DFT results

When orthorhombic EuAsP9 (space group Cmc2_1, #36) is calculated with PBE+U (remark: another spin order may be lower), the total magnetic moment per formula unit is 7.00 μB.

We ran DFT (r2SCAN) on trigonal Ba3Ni17Ga10 (space group P-3m1, #164) and found that its total magnetic moment is 0.00 μB per formula unit.

When 1T-Li2NiO2 is calculated with DFT (r2SCAN), the total spin moment is 0.00 μB per formula unit.

We ran LDA+SOC on Sr2FePbO6 (space group I4/m) (remark: not the ground state) and found that its magnetic moment is 3.05 μB/formula unit.

We ran DFT (r2SCAN) on tetragonal Pd2CuHg (space group P4/mmm, #123) and found that its total magnetic moment is 0.00 μB/formula unit.

We ran hybrid DFT (HSE06) on cubic neptunium monoxide (NpO) (space group Fm-3m, #225) (remark: other calculations of this phase find no net moment) and found that its total spin moment per formula unit is 3.41 μB.

We ran hybrid DFT (HSE06) on monoclinic CaCuF6 (space group C2/m, #12) (remark: other calculations of this phase find no net moment) and found that its total spin moment per formula unit is 1.00 μB.

When tetragonal Cs2ZnO2 (space group I4/mmm, #139) is calculated with DFT (r2SCAN), the total spin moment per formula unit is 0.00 μB.

We ran hybrid DFT (HSE06) on trigonal CaMgZnAs2 (space group P3m1, #156) and found that its net magnetic moment is 0.00 μB per formula unit.

We ran DFT (r2SCAN) on SrSi7P10 (space group P1) and found that its net moment per formula unit is 0.00 μB.

When tetragonal CrNi4Cu (space group P4/mmm, #123) is calculated with DFT (r2SCAN), the total spin moment per formula unit is 1.6 μB.

We ran hybrid DFT (HSE06) on LiTiPdGa (space group F-43m) and found that its magnetic moment is 0.00 μB per formula unit.